Simulation summary

NaTlHgF6 (P42nm) / r²SCAN / average net Bader charge per Na atom 0.91 e / average net Bader charge per Tl atom 1.95 e / average net Bader charge per Hg atom 1.37 e / average net Bader charge per F atom -0.70 e
orthorhombic Ag2HgOCl2 (Cmc21, no. 36) / r²SCAN / average net Bader charge per Ag atom 0.59 e / average net Bader charge per Hg atom 0.98 e / average net Bader charge per O atom -0.96 e / average net Bader charge per Cl atom -0.60 e
orthorhombic calcium stannate (Imma, no. 74) / r²SCAN / average net Bader charge per Ca atom 1.61 e / average net Bader charge per Sn atom 2.59 e / average net Bader charge per O atom -1.40 e
tetragonal Sr6Bi3O2 (I4/mmm, no. 139) / r²SCAN+rVV10 / average net Bader charge per Sr atom 1.41 e / average net Bader charge per Bi atom -1.80 e / average net Bader charge per O atom -1.53 e